## LiMnGeF7 [P3]
r2SCAN+rVV10 results
calculated least direct gap: 2.89 eV

## UWO6 [R-3]
HSE06 results
calculated least direct gap: 3.29 eV

## LiMgH$_{3}$ [R3c]
HSE06 results
calculated least direct gap: 5.46 eV

## LaZnNS [Cmc21]
HSE06 results
calculated least direct gap: 2.93 eV
density: 5.91 g/cm³

## CaTiN$_{2}$ [P4/nmm]
HSE06 results
calculated least direct gap: 1.94 eV

## CsTaSe$_{3}$ [Cmc2$_{1}$]
HSE06 results
calculated least direct gap: 0.52 eV

## Cs$_{3}$LaCl$_{6}$ [P2$_{1}$/c]
PBE results
calculated least direct gap: 4.64 eV

## FeV$_{2}$Se$_{4}$ [Cm]
HSE06 results
calculated least direct gap: 0.86 eV
density: 5.78 g/cm³

## Ca2AuBi [P21/m]
PBE results
calculated least direct gap: 0.73 eV

## Ba$_{3}$O(OH)$_{4}$ [P$\bar{3}$m1]
HSE06 results
calculated least direct gap: 4.71 eV

## Os$_{3}$Sb$_{2}$As$_{4}$ [P$\bar{1}$], spin-restricted
r2SCAN results
calculated least direct gap: 0.73 eV

## TlTcO$_{4}$ (thallium pertechnetate) [Pnma]
HSE06 results
calculated least direct gap: 3.45 eV
calculated band gap with spin-orbit coupling: 3.29 eV